Simulation summary

Formula; Space group; Case; Method; min(E_T − E_V, E_C − E_T) for the deepest defect level in DD-RSH-CAM [eV]
Bi₂Ca₄O; #139; Srᵢ; the study of a defect in DD-RSH-CAM (with r2SCAN+rVV10's lattice and size correction); 0.09